Computed values

Compound, Symmetry, Method, Result
CdMg4S4Se, No. 119, optB86b-vdW, volume of the conventional unit cell 478.6 Å³; number of formula units Z 2
BaSr3Mg2P4, No. 8, GGA-PBEsol, volume of the conventional unit cell 540.0 Å³; number of formula units Z 2; volume per atom 27.00 Å³
W4Mn, I4/m, r²SCAN, volume of the conventional unit cell (Z = 2) 153.5 Å³; volume per atom 15.35 Å³
TiPt2S2Se4, No. 156, rVV10, volume of the conventional unit cell (Z = 1) 192.8 Å³
Ca4Ta2O9, No. 176, r2SCAN+D3(BJ)-ATM, volume of the conventional unit cell 412.3 Å³; number of formula units Z 2
scheelite ErCrO4, -, r2SCAN+U, volume of the conventional unit cell (Z = 4) 273.6 Å³
Sc2GeSb2Te7, No. 164, DFT-LDA, volume of the conventional unit cell (Z = 1) 342.7 Å³
Zr2N2O, No. 8, GGA-PBEsol, volume of the conventional unit cell 358.2 Å³; number of atoms in the cell 30; volume per atom 11.94 Å³
Ca3Sn2PbTe6, C2/m, r2SCAN0, volume of the conventional unit cell 785.2 Å³; number of atoms in the cell 24; volume per atom 32.72 Å³
UCoP2, No. 129, GGA-PBEsol, volume of the conventional unit cell (Z = 2) 120.8 Å³
Cd6STe5, No. 8, PET-OMat-S (machine-learned potential), volume of the conventional unit cell 828.0 Å³; number of formula units Z 2; volume per atom 34.50 Å³
Sc3MoHf3N8, No. 166, MACE-MPA-0 (machine-learned potential), "volume of the conventional unit cell (hexagonal axes, 45 atoms) 534.1 Å³; volume per atom 11.87 Å³"